{"formula": "Sr2Lu2Cu2Se3S3", "sg": "Cm", "case": "+1.5% [010] uniaxial strain", "xc": "PET-MAD-S 1.6 (machine-learned potential)", "strain energy Es [meV/atom]": 1.776, "tension-positive uniaxial stress [GPa]": 1.690}
{"formula": "Ag3PO4", "sg": "P-43n", "case": "+0.8% [001] uniaxial strain", "xc": "MACE-MPA-0 (machine-learned potential)", "strain energy Es [meV/atom]": 0.122, "tension-positive uniaxial stress [GPa]": 0.338}
{"formula": "PbSn4Se5", "sg": "C2/m", "case": "+2.4% biaxial strain in the (001) plane", "xc": "r²SCAN", "strain energy Es [meV/atom]": 9.445, "mean biaxial stress (tension positive) [GPa]": 2.251}
{"formula": "Ca3Mg2Au2P4", "sg": "P-3m1", "case": "strained +1.2% in shear between [0001] and [1-100]", "xc": "GGA-PBEsol", "strain energy Es [meV/atom]": 0.354, "stress in shear [GPa]": 0.453}
{"formula": "CsBrF6", "sg": "R-3m", "case": "(11-20)-plane biaxial strain: +2.25%", "xc": "DFT-LDA", "strain energy Es [meV/atom]": 2.014, "mean biaxial stress (tension positive) [GPa]": 0.860}
{"formula": "MnO", "sg": "R-3m", "case": "(0001)-plane biaxial strain: -1.2%", "xc": "MACE-MPA-0 (machine-learned potential)", "remark": "doubtful", "strain energy Es [meV/atom]": 3.351, "mean biaxial stress (tension positive) [GPa]": -3.853}
{"formula": "VFe4AlSi2", "sg": "R-3m", "case": "(10-10)-plane biaxial strain: -0.75%", "xc": "r²SCAN+rVV10", "strain energy Es [meV/atom]": 2.128, "mean biaxial stress (tension positive) [GPa]": -4.366}
{"formula": "HP-clinoenstatite MgSiO3", "case": "(001)-plane biaxial strain: -1.5%", "xc": "rigid-ion Morse (force field)", "strain energy Es [meV/atom]": 2.675, "mean biaxial stress (tension positive) [GPa]": -2.723}